{"formula": "ThGa2", "sg": "P6/mmm", "xc": "r²SCAN", "spectral width of the hyperbolic regime [eV]": 0.00, "mean ε2 over 800–2500 nm (interband only, no Drude term)": 37}
{"formula": "LaYAuZn", "sg": "P4mm, no. 99", "xc": "r²SCAN", "spectral width of the hyperbolic regime [eV]": 0.00, "mean ε2 over 800–2500 nm (interband only, no Drude term)": 42}
{"formula": "TaNi₉Ga₂", "sg": "P4/mmm, no. 123", "xc": "r²SCAN", "spectral width of the hyperbolic regime [eV]": 0.00, "mean ε2 over 800–2500 nm (interband only, no Drude term)": 55}
{"formula": "SrAu₂In", "sg": "P6₃/mmc, no. 194", "xc": "r²SCAN", "spectral width of the hyperbolic regime [eV]": 0.00, "mean ε2 over 800–2500 nm (interband only, no Drude term)": 26}
{"formula": "Rh4Pd2In2C", "sg": "P4/mmm", "xc": "r²SCAN", "spectral width of the hyperbolic regime [eV]": 0.00, "mean ε2 over 800–2500 nm (interband only, no Drude term)": 37}
{"formula": "Zn₅Al", "sg": "C2/m, no. 12", "xc": "r²SCAN", "spectral width of the hyperbolic regime [eV]": 0.00, "mean ε2 over 800–2500 nm (interband only, no Drude term)": 49}
{"formula": "Y3Al4", "sg": "Immm", "xc": "r²SCAN", "spectral width of the hyperbolic regime [eV]": 0.00, "mean ε2 over 800–2500 nm (interband only, no Drude term)": 27}
{"formula": "Ti₂PtCu", "sg": "P4/mmm, no. 123", "xc": "r²SCAN", "spectral width of the hyperbolic regime [eV]": 0.00, "mean ε2 over 800–2500 nm (interband only, no Drude term)": 37}